LiSrAl3N4 (P-1) was studied in r2SCAN+rVV10, where its unit cell volume (Z = 4) equals 410.8 Å³ and its volume per atom equals 11.41 Å³.

Within PET-MAD-S 1.6 (machine-learned potential), orthorhombic Ba3SrHf4O12 (Amm2, no. 38) is found to have a unit-cell volume of 574.5 Å³ and a number of atoms in the cell of 40.

Within DFT-PBEsol, Ca3GeO (Imma) is found to have a unit cell volume of 408.1 Å³ and a number of atoms in the cell of 20.

Within DFT-r2SCAN, monoclinic Mg4CuAu2Ge (C2/m, no. 12) is found to have a cell volume of 548.5 Å³ and a number of atoms in the cell of 32.